First-principles data

| Compound | Space group | Theory | Remark | Result |
|---|---|---|---|---|
| Pb₂Th₅O₁₂ | C2/m | PBEsol | - | unit cell volume 611.0 Å³; number of atoms in the cell 38; volume per atom 16.08 Å³ |
| Cu₄ZnGe₂S₇ | Cc | r2SCAN | - | unit cell volume 1032 Å³; number of formula units Z 4 |
| LiLuZnAs₂ | P3m1 | r2SCAN+rVV10 | - | unit cell volume 96.15 Å³; number of formula units Z 1 |
| AgCuIn4 | I422 | PET-OMAD-S (machine-learned potential) | - | unit cell volume (Z = 2) 246.0 Å³ |
| PdSe | P4₂/mmc | PET-OMat-S (machine-learned potential) | - | unit cell volume (Z = 2) 90.41 Å³; volume per atom 22.60 Å³ |
| Sn₄CGe₃ | Amm2 | PBEsol | - | unit cell volume 404.1 Å³; number of formula units Z 2 |
| TlIn₃Te₆ | Cm | r2SCAN | - | unit cell volume 857.6 Å³; number of atoms in the cell 20; volume per atom 42.88 Å³ |
| Ge₂ZrHfO₆ | P4/mmm | PBEsol | - | unit cell volume 135.0 Å³; number of formula units Z 1 |
| Fe₂Pd₈Ag | C2/m | EAM (force field) | - | unit cell volume (22 atoms) 315.9 Å³ |
| V₆AlSn | Amm2 | LDA | - | unit cell volume (Z = 2) 221.6 Å³; volume per atom 13.85 Å³ |
| Al₆N₃As₂Sb | Cm | PBEsol | - | unit cell volume 391.6 Å³; number of atoms in the cell 24 |
| CdPb₄S₅ | P-6m2 | PET-OMat-S (machine-learned potential) | - | unit cell volume (Z = 2) 632.2 Å³ |
| ε-FeSi | P2₁3 | PBEsol | - | unit cell volume (Z = 4) 85.35 Å³ |
| Ba₂HfO₄ | I4/mmm | HSE06 | - | unit cell volume (14 atoms) 233.4 Å³ |
| SnSeTe | I2₁2₁2₁ | r2SCAN | doubtful: two programs disagree under PBEsol | unit cell volume (12 atoms) 440.4 Å³; volume per atom 36.70 Å³ |
| BaFe₂TiO₆ | R-3m | r2SCAN+U | - | unit cell volume (hexagonal axes) 398.4 Å³; number of formula units Z 3; volume per atom 13.28 Å³ |